Compound & Symmetry & Case & Method & Result \\
\hline
NbW & Cmmm & - & hybrid DFT (HSE06) & density of states within about 0.2 eV of the Fermi level 0.629 states/eV per atom; mean Fermi velocity 7.445 10⁵ m/s \\
calcium wolframate & C2/c & $\mathrm{W_{i}}$ (q = 0) center, supercell of 24 atoms & DD-r²SCANH & calculated gap between filled and empty levels 3.166 eV \\
TiN$_{3}$Cl$_{3}$ & P-1 & $\mathrm{Te_{Cl}}$ center (site 2 of 3), 1 of 12 replaced & PET-OMat-S+D3(BJ) (machine-learned potential) & substitution energy 3.28 eV \\
Zr$_{2}$AgS$_{4}$ & Fd-3m & $\mathrm{Cl_{S}}$ center, 1 of 32 replaced & DFT (PBEsol) & density of states within about 0.4 eV of the Fermi level 0.398 states/eV per atom \\